Computed values

compound; symmetry; theory; result
silver scandium fluoride Ag₆ScF₁₂; R3̄; r2SCAN meta-GGA; "Sc–F nearest-neighbor distance 2.02 Å; Ag–F nearest-neighbor distance 2.17 Å"
potassium sodium nickel oxide KNa₂Ni₂O₄; P2₁/c; r2SCAN+U; "Ni–O nearest-neighbor distance 1.78 Å; Na–O nearest-neighbor distance 2.29 Å; K–O nearest-neighbor distance 2.65 Å"
Y2S3; Ia-3; r2SCAN+rVV10; Y–S nearest-neighbor distance 2.73 Å
intermetallic Ag₄ZnSn; P4/mmm; r2SCAN meta-GGA; "Ag–Zn nearest-neighbor distance 2.70 Å; minimum Ag–Ag interatomic distance 2.89 Å; minimum Sn–Sn interatomic distance 3.07 Å"
potassium iron fluoride K₄Fe₃F₁₂; C2/m; r2SCAN+U; "Fe–F nearest-neighbor distance 1.88 Å; K–F nearest-neighbor distance 2.66 Å"
iron copper germanide Fe₂CuGe₂; Pmma; r2SCAN meta-GGA; "Fe–Ge nearest-neighbor distance 2.40 Å; minimum Cu–Cu interatomic distance 2.46 Å; minimum Fe–Fe interatomic distance 2.46 Å"
Sr2Te2S5; P-1; r2SCAN+rVV10; "Te–S nearest-neighbor distance 2.39 Å; Sr–S nearest-neighbor distance 2.97 Å"
cesium rubidium strontium chloride Cs₂RbSr₂Cl₇; I4/mmm; r2SCAN+rVV10; "Sr–Cl nearest-neighbor distance 2.80 Å; Cs–Cl nearest-neighbor distance 3.36 Å; Rb–Cl nearest-neighbor distance 3.86 Å"
Au3 Po4 Ta1; P4̄3m; r2SCAN+rVV10; "Au–Po nearest-neighbor distance 2.77 Å; Ta–Po nearest-neighbor distance 2.84 Å"
cobalt gold oxide CoAuO₂; P6₃/mmc; r2SCAN+U; "Co–O nearest-neighbor distance 1.92 Å; Au–O nearest-neighbor distance 2.09 Å"
O13 Pb4 Rh1 Sb3; R3m; r2SCAN meta-GGA; "Sb–O nearest-neighbor distance 1.96 Å; Rh–O nearest-neighbor distance 2.04 Å; Pb–O nearest-neighbor distance 2.26 Å"
thallium bismuth indium sulfide Tl₄Bi₃InS₈; R3̄m; r2SCAN+rVV10; "In–S nearest-neighbor distance 2.69 Å; Bi–S nearest-neighbor distance 2.82 Å; Tl–S nearest-neighbor distance 3.14 Å"
scandium gallium carbide Sc₂GaC; C2/c; r2SCAN meta-GGA; "Sc–C nearest-neighbor distance 2.26 Å; Sc–Ga nearest-neighbor distance 3.03 Å"
intermetallic TiWMnFe; F4̄3m; r2SCAN meta-GGA; "Ti–Fe nearest-neighbor distance 2.57 Å; Ti–Mn nearest-neighbor distance 2.57 Å; W–Mn nearest-neighbor distance 2.57 Å"
I2 O15 S4; P1; r2SCAN+rVV10; "S–O nearest-neighbor distance 1.42 Å; I–O nearest-neighbor distance 1.96 Å"
Cl2 Cu3 F6 Ru1; C2/m; r2SCAN meta-GGA; "Ru–F nearest-neighbor distance 1.96 Å; Cu–F nearest-neighbor distance 2.05 Å; Cu–Cl nearest-neighbor distance 2.21 Å"
intermetallic V₂PtGa; P4/mmm; r2SCAN meta-GGA; "Pt–Ga nearest-neighbor distance 2.63 Å; minimum V–V interatomic distance 2.63 Å"
Br1 Cl3 Pt1 Rb2; Amm2; r2SCAN+rVV10; "Pt–Cl nearest-neighbor distance 2.31 Å; Pt–Br nearest-neighbor distance 2.44 Å; Rb–Cl nearest-neighbor distance 3.31 Å"
scandium zinc telluride Sc₅Zn₂Te; I4/mcm; r2SCAN meta-GGA; "Sc–Zn nearest-neighbor distance 2.79 Å; Sc–Te nearest-neighbor distance 2.96 Å"
scandium indium selenide Sc₂InSe; R3̄m; r2SCAN meta-GGA; "Sc–Se nearest-neighbor distance 2.69 Å; Sc–In nearest-neighbor distance 3.04 Å"
zinc beryllium oxide Zn₃BeO₄; I4̄2m; r2SCAN meta-GGA; "Be–O nearest-neighbor distance 1.66 Å; Zn–O nearest-neighbor distance 1.96 Å"
Br1 S1 Sc1; Pmmn; r2SCAN+rVV10; "Sc–S nearest-neighbor distance 2.56 Å; Sc–Br nearest-neighbor distance 2.65 Å"
manganese vanadium germanide Mn₂VGe; P4/mmm; r2SCAN meta-GGA; "Mn–Ge nearest-neighbor distance 2.66 Å; Mn–V nearest-neighbor distance 2.66 Å"
yttrium uranium selenide YUSe₄; C2/m; r2SCAN+rVV10; "U–Se nearest-neighbor distance 2.72 Å; Y–Se nearest-neighbor distance 2.86 Å"